{"formula": "Ti2Ru3Ge", "sg": "Cmmm", "xc": "r2SCAN", "E_hull [meV atom⁻¹]": 60, "cohesive energy per atom [eV atom⁻¹]": 6.08, "total DOS at the Fermi energy [per eV per atom]": 0.11, "bare Sommerfeld coefficient [mJ/(mol K²)]": 1.56, "density [g/cm3]": 9.29}
{"formula": "Ba6ON2F3", "sg": "C2/m", "xc": "r2SCAN", "E_hull [meV atom⁻¹]": 39, "cohesive energy per atom [eV atom⁻¹]": 4.55, "total DOS at the Fermi energy [per eV per atom]": 0.20, "bare Sommerfeld coefficient [mJ/(mol K²)]": 5.8, "density [g/cm3]": 5.76}
{"formula": "Cr3Si-type Mo3Sn", "xc": "r2SCAN", "E_hull [meV atom⁻¹]": 55, "cohesive energy per atom [eV atom⁻¹]": 4.98, "total DOS at the Fermi energy [per eV per atom]": 0.55, "bare Sommerfeld coefficient [mJ/(mol K²)]": 5.24, "density [g/cm3]": 10.22, "ΔE_f with SOC [eV atom⁻¹]": 0.056}
{"formula": "CoPuO4", "sg": "Cmmm", "xc": "r²SCAN+U", "E_hull [meV atom⁻¹]": 72, "total DOS at the Fermi energy [per eV per atom]": 0.20, "bare Sommerfeld coefficient [mJ/(mol K²)]": 2.82, "density [g/cm3]": 8.37, "ΔE_f with SOC [eV atom⁻¹]": -2.352}
{"formula": "EuZn5", "sg": "P6/mmm", "xc": "r2SCAN", "E_hull [meV atom⁻¹]": 0.0, "cohesive energy per atom [eV atom⁻¹]": 1.88, "total DOS at the Fermi energy [per eV per atom]": 0.43, "bare Sommerfeld coefficient [mJ/(mol K²)]": 6.06, "density [g/cm3]": 7.58}
{"formula": "GdPdIn", "sg": "P-62m", "xc": "r2SCAN", "E_hull [meV atom⁻¹]": 0.0, "cohesive energy per atom [eV atom⁻¹]": 4.37, "total DOS at the Fermi energy [per eV per atom]": 0.54, "bare Sommerfeld coefficient [mJ/(mol K²)]": 3.81, "density [g/cm3]": 9.44}
{"formula": "LaRuSb2", "sg": "P4/nmm", "xc": "r²SCAN+rVV10", "E_hull [meV atom⁻¹]": 63, "cohesive energy per atom [eV atom⁻¹]": 4.94, "total DOS at the Fermi energy [per eV per atom]": 0.43, "bare Sommerfeld coefficient [mJ/(mol K²)]": 4.00, "density [g/cm3]": 8.02, "ΔE_f with SOC [eV atom⁻¹]": -0.808}
{"formula": "Gd3GaCl3", "sg": "Pm-3m", "xc": "r²SCAN+rVV10", "E_hull [meV atom⁻¹]": 8, "cohesive energy per atom [eV atom⁻¹]": 4.61, "total DOS at the Fermi energy [per eV per atom]": 0.22, "bare Sommerfeld coefficient [mJ/(mol K²)]": 3.57, "density [g/cm3]": 5.95}
{"formula": "NbCrRu", "sg": "Amm2", "xc": "r2SCAN", "E_hull [meV atom⁻¹]": 168, "cohesive energy per atom [eV atom⁻¹]": 5.44, "total DOS at the Fermi energy [per eV per atom]": 0.91, "bare Sommerfeld coefficient [mJ/(mol K²)]": 6.45, "density [g/cm3]": 9.22}
{"formula": "Ni5Cu2SiB2", "sg": "P4/mbm", "xc": "r2SCAN", "E_hull [meV atom⁻¹]": 82, "cohesive energy per atom [eV atom⁻¹]": 5.04, "total DOS at the Fermi energy [per eV per atom]": 0.41, "bare Sommerfeld coefficient [mJ/(mol K²)]": 9.7, "density [g/cm3]": 7.93}
{"formula": "NbFeP2", "sg": "Pnma", "xc": "r2SCAN", "E_hull [meV atom⁻¹]": 80, "cohesive energy per atom [eV atom⁻¹]": 5.17, "total DOS at the Fermi energy [per eV per atom]": 0.45, "bare Sommerfeld coefficient [mJ/(mol K²)]": 4.24, "density [g/cm3]": 6.27}
{"formula": "Cs2RbAg2Br7", "sg": "I4/mmm", "xc": "r²SCAN+rVV10", "E_hull [meV atom⁻¹]": 13, "cohesive energy per atom [eV atom⁻¹]": 2.83, "total DOS at the Fermi energy [per eV per atom]": 0.18, "bare Sommerfeld coefficient [mJ/(mol K²)]": 5.0, "density [g/cm3]": 4.66}
{"formula": "Ta6Mo2Rh", "sg": "C2/m", "xc": "r2SCAN", "E_hull [meV atom⁻¹]": 0.0, "cohesive energy per atom [eV atom⁻¹]": 7.45, "total DOS at the Fermi energy [per eV per atom]": 0.37, "bare Sommerfeld coefficient [mJ/(mol K²)]": 7.92, "density [g/cm3]": 15.08, "ΔE_f with SOC [eV atom⁻¹]": -0.297}
{"formula": "Tm2Co3Si5", "sg": "C2/c", "xc": "r2SCAN", "E_hull [meV atom⁻¹]": 0.0, "total DOS at the Fermi energy [per eV per atom]": 0.37, "bare Sommerfeld coefficient [mJ/(mol K²)]": 8.7, "density [g/cm3]": 7.63, "net non-4f magnetic moment [μB per formula unit]": 0.63}
{"formula": "CuRuO4", "sg": "P2_1/c", "xc": "r2SCAN", "E_hull [meV atom⁻¹]": 36, "cohesive energy per atom [eV atom⁻¹]": 4.44, "total DOS at the Fermi energy [per eV per atom]": 0.55, "bare Sommerfeld coefficient [mJ/(mol K²)]": 7.80, "density [g/cm3]": 6.26}
{"formula": "Ni5Zn2", "sg": "Cccm", "xc": "r2SCAN", "E_hull [meV atom⁻¹]": 110, "cohesive energy per atom [eV atom⁻¹]": 3.78, "total DOS at the Fermi energy [per eV per atom]": 0.88, "bare Sommerfeld coefficient [mJ/(mol K²)]": 14.49, "density [g/cm3]": 8.71}
{"formula": "SrMg4Al", "sg": "Pmma", "xc": "r2SCAN", "E_hull [meV atom⁻¹]": 47, "cohesive energy per atom [eV atom⁻¹]": 2.11, "total DOS at the Fermi energy [per eV per atom]": 0.34, "bare Sommerfeld coefficient [mJ/(mol K²)]": 4.86, "density [g/cm3]": 2.22}
{"formula": "Hf2AgAu", "sg": "Pmma", "xc": "r2SCAN", "E_hull [meV atom⁻¹]": 0.0, "cohesive energy per atom [eV atom⁻¹]": 5.11, "total DOS at the Fermi energy [per eV per atom]": 0.48, "bare Sommerfeld coefficient [mJ/(mol K²)]": 4.56, "density [g/cm3]": 14.26, "ΔE_f with SOC [eV atom⁻¹]": -0.371}
{"formula": "Y2Fe3CoSi4", "sg": "P-4m2", "xc": "r2SCAN", "E_hull [meV atom⁻¹]": 23, "cohesive energy per atom [eV atom⁻¹]": 5.16, "total DOS at the Fermi energy [per eV per atom]": 0.49, "bare Sommerfeld coefficient [mJ/(mol K²)]": 11.6, "density [g/cm3]": 5.67}
{"formula": "Nb3MoRu2", "sg": "Cmmm", "xc": "r2SCAN", "E_hull [meV atom⁻¹]": 15, "cohesive energy per atom [eV atom⁻¹]": 6.53, "total DOS at the Fermi energy [per eV per atom]": 0.61, "bare Sommerfeld coefficient [mJ/(mol K²)]": 8.64, "density [g/cm3]": 9.96}
{"formula": "TmRu3B2", "sg": "P6/mmm", "xc": "r2SCAN", "E_hull [meV atom⁻¹]": 28, "total DOS at the Fermi energy [per eV per atom]": 0.59, "bare Sommerfeld coefficient [mJ/(mol K²)]": 8.34, "density [g/cm3]": 10.61}
{"formula": "ZrNi9Al2", "sg": "P4/mmm", "xc": "r2SCAN", "E_hull [meV atom⁻¹]": 11, "cohesive energy per atom [eV atom⁻¹]": 4.98, "total DOS at the Fermi energy [per eV per atom]": 0.59, "bare Sommerfeld coefficient [mJ/(mol K²)]": 16.6, "density [g/cm3]": 8.05}
{"formula": "LaNi2GeSb", "sg": "P4/nmm", "xc": "r2SCAN", "E_hull [meV atom⁻¹]": 8, "cohesive energy per atom [eV atom⁻¹]": 4.69, "total DOS at the Fermi energy [per eV per atom]": 0.45, "bare Sommerfeld coefficient [mJ/(mol K²)]": 5.30, "density [g/cm3]": 8.06, "ΔE_f with SOC [eV atom⁻¹]": -0.761}
{"formula": "Ba2NiAu6Ge", "sg": "R-3m", "xc": "r2SCAN", "E_hull [meV atom⁻¹]": 91, "cohesive energy per atom [eV atom⁻¹]": 3.80, "total DOS at the Fermi energy [per eV per atom]": 0.38, "bare Sommerfeld coefficient [mJ/(mol K²)]": 9.0, "density [g/cm3]": 11.07, "ΔE_f with SOC [eV atom⁻¹]": -0.480}
{"formula": "LaCo4Ga", "sg": "P-6m2", "xc": "r2SCAN", "E_hull [meV atom⁻¹]": 160, "cohesive energy per atom [eV atom⁻¹]": 4.35, "total DOS at the Fermi energy [per eV per atom]": 0.90, "bare Sommerfeld coefficient [mJ/(mol K²)]": 12.66, "density [g/cm3]": 8.10}
{"formula": "Ca6PdIn5", "sg": "Immm", "xc": "r2SCAN", "E_hull [meV atom⁻¹]": 44, "cohesive energy per atom [eV atom⁻¹]": 2.95, "total DOS at the Fermi energy [per eV per atom]": 0.52, "bare Sommerfeld coefficient [mJ/(mol K²)]": 14.8, "density [g/cm3]": 4.71}
{"formula": "Ni9Ga2As", "sg": "P4/mmm", "xc": "r2SCAN", "E_hull [meV atom⁻¹]": 14, "cohesive energy per atom [eV atom⁻¹]": 4.45, "total DOS at the Fermi energy [per eV per atom]": 0.48, "bare Sommerfeld coefficient [mJ/(mol K²)]": 13.4, "density [g/cm3]": 9.27}
{"formula": "CaCoC", "sg": "P-1", "xc": "r2SCAN", "E_hull [meV atom⁻¹]": 94, "cohesive energy per atom [eV atom⁻¹]": 4.87, "total DOS at the Fermi energy [per eV per atom]": 0.53, "bare Sommerfeld coefficient [mJ/(mol K²)]": 3.78, "density [g/cm3]": 3.96}
{"formula": "HfZr2Pd4As4", "sg": "Pm", "xc": "r2SCAN", "E_hull [meV atom⁻¹]": 0.0, "cohesive energy per atom [eV atom⁻¹]": 5.05, "total DOS at the Fermi energy [per eV per atom]": 0.10, "bare Sommerfeld coefficient [mJ/(mol K²)]": 2.5, "density [g/cm3]": 9.03, "ΔE_f with SOC [eV atom⁻¹]": -0.904}
{"formula": "Y4Fe4Ga", "sg": "C2/m", "xc": "r2SCAN", "E_hull [meV atom⁻¹]": 165, "cohesive energy per atom [eV atom⁻¹]": 4.25, "total DOS at the Fermi energy [per eV per atom]": 0.68, "bare Sommerfeld coefficient [mJ/(mol K²)]": 14.49, "density [g/cm3]": 5.77}
{"formula": "ZrRh2In2", "sg": "P-3m1", "xc": "r2SCAN", "E_hull [meV atom⁻¹]": 74, "cohesive energy per atom [eV atom⁻¹]": 4.91, "total DOS at the Fermi energy [per eV per atom]": 0.65, "bare Sommerfeld coefficient [mJ/(mol K²)]": 7.70, "density [g/cm3]": 8.98}
{"formula": "CaFe2PN", "sg": "Cmcm", "xc": "r2SCAN", "E_hull [meV atom⁻¹]": 5, "cohesive energy per atom [eV atom⁻¹]": 4.73, "total DOS at the Fermi energy [per eV per atom]": 0.10, "bare Sommerfeld coefficient [mJ/(mol K²)]": 1.20, "density [g/cm3]": 4.92}